Calculated properties

We ran hybrid DFT (HSE06) on antisite Y on the Na sublattice in NaYRuH6 (space group F-43m) and found that its double donor level (2+/+) above Ev is 3.44 eV and its double donor level (2+/+) below Ec is 0.50 eV.
When an interstitial Cu atom in melt-quenched amorphous GeO (atomic ratio Ge:O = 33.3:66.7) (averaged over sites) is calculated with DFT (r2SCAN) (remark: the same calculation in HSE06 failed its lab check; a learned potential made the glass), the double donor level (2+/+) above Ev is 0.70 eV, the donor level (+/0) above Ev is 3.47 eV, the acceptor level (0/-) above Ev is 3.12 eV and the transition level (+/-) above Ev is 3.29 eV.
We ran hybrid DFT (HSE06) on Mg on Cu's site in CuBSe2 (space group Pna21) and found that its transition level (+/-) above Ev is 2.12 eV and its transition level (+/-) below Ec is 0.49 eV.
When a Si dopant on an O site in melt-quenched amorphous HfO (atomic ratio Hf:O = 33.3:66.7) (averaged over sites) is calculated with hybrid DFT (HSE06) (remark: this method failed its lab check; a learned potential made the glass), the double donor level (2+/+) above Ev is 3.99 eV, the double donor level (2+/+) below Ec is 1.67 eV, the donor level (+/0) above Ev is 3.64 eV, the donor level (+/0) below Ec is 2.02 eV, the acceptor level (0/-) above Ev is 4.54 eV and the acceptor level (0/-) below Ec is 1.11 eV.
We ran DD-RSH-CAM on an O vacancy in BiCuO2 (space group P21/m) (2e (0.8, 0.25, 0.92)) (remark: further charges may be stable) and found that its double donor level (2+/+) above Ev is 0.98 eV, its double donor level (2+/+) below Ec is 1.50 eV, its donor level (+/0) above Ev is 1.23 eV and its donor level (+/0) below Ec is 1.24 eV.
We ran hybrid DFT (HSE06) on an interstitial Cu atom in melt-quenched amorphous AlN (atomic ratio Al:N = 50:50) (averaged over sites) (remark: this method failed its lab check in oxides; a learned potential made the glass) and found that its double donor level (2+/+) above Ev is 0.44 eV, its double donor level (2+/+) below Ec is 3.08 eV, its donor level (+/0) above Ev is 2.96 eV, its donor level (+/0) below Ec is 0.56 eV, its acceptor level (0/-) above Ev is 2.79 eV and its acceptor level (0/-) below Ec is 0.73 eV.
When a N dopant on an O site in Y3CuO6 (space group P-1) (Wyckoff site 2i, x = 0.15, y = 0.29, z = 0.39) is calculated with r²SCAN with HSE06 band edges, the triple donor level (3+/2+) above Ev is 0.35 eV, the triple donor level (3+/2+) below Ec is 1.91 eV, the acceptor level (0/-) above Ev is 2.01 eV and the acceptor level (0/-) below Ec is 0.24 eV.
We ran r²SCAN with HSE06 band edges on O on N's site in Ca(SCN)2 (space group C2/c) and found that its transition level (+/-) above Ev is 2.21 eV, its transition level (+/-) below Ec is 2.38 eV, its double acceptor level (-/2-) above Ev is 3.92 eV and its double acceptor level (-/2-) below Ec is 0.68 eV.
When antisite Cu on the Si sublattice in Cu2CdSiS4 (space group Pmn21) is calculated with hybrid DFT (HSE06) (remark: further charges may be stable), the acceptor level (0/-) above Ev is 0.43 eV, the acceptor level (0/-) below Ec is 1.90 eV, the double acceptor level (-/2-) above Ev is 1.17 eV, the double acceptor level (-/2-) below Ec is 1.17 eV, the triple acceptor level (2-/3-) above Ev is 2.16 eV and the triple acceptor level (2-/3-) below Ec is 0.17 eV.
When Y on Al's site next to Y on Al's site in alpha-Al2O3 (space group R-3c) is calculated with DFT (r2SCAN), the double donor level (2+/+) above Ev is -0.36 eV, the donor level (+/0) above Ev is 0.08 eV and the acceptor level (0/-) above Ev is 7.04 eV.
We ran r²SCAN+rVV10 with HSE06 band edges on Cd vacancy in CdInPSe (space group R3m) (remark: further charges may be stable) and found that its double acceptor level (-/2-) above Ev is 0.94 eV and its double acceptor level (-/2-) below Ec is 0.43 eV.
When O on Sb's site in Cs3Al2Sb3 (space group P21/m) (site 2e at 0.68 0.25 0.27) is calculated with r²SCAN+rVV10 with HSE06 band edges, the donor level (+/0) above Ev is 1.21 eV and the donor level (+/0) below Ec is 0.05 eV.
When antisite Hg on the Ge sublattice in Hg2GeO4 (space group Fddd) is calculated with r²SCAN+rVV10 with HSE06 band edges (remark: further charges may be stable), the double acceptor level (-/2-) above Ev is 1.84 eV and the double acceptor level (-/2-) below Ec is 0.45 eV.
When Dy on Zn's site in alpha-ZnP2O6 (space group C2/c) is calculated with hybrid DFT (HSE06) (remark: 4f levels left out), the transition level (+/-) above Ev is 5.30 eV and the transition level (+/-) below Ec is 1.78 eV.
When a vanadium dopant on a W site in Sr3WN4 (space group Pmn21) is calculated with hybrid DFT (HSE06), the donor level (+/0) above Ev is 0.22 eV, the donor level (+/0) below Ec is 2.91 eV, the acceptor level (0/-) above Ev is 1.12 eV and the acceptor level (0/-) below Ec is 2.01 eV.
We ran r²SCAN+rVV10 with HSE06 band edges on a Te vacancy in Cd4ZnTe5 (space group R3m) (3a site at (0, 0, 0.15)) (remark: further charges may be stable) and found that its transition level (2+/0) above Ev is 0.82 eV, its transition level (2+/0) below Ec is 0.75 eV, its acceptor level (0/-) above Ev is 1.56 eV and its acceptor level (0/-) below Ec is 0.02 eV.